Simulation summary

Task: estimate the r²SCAN+rVV10 result for C12H16CuN2O8 [P-1].
Answer: formation energy -0.5 eV/atom

Task: estimate the r²SCAN+rVV10 result for Bi2GaTe [P4/mmm].
Answer: formation energy 0.0 eV/atom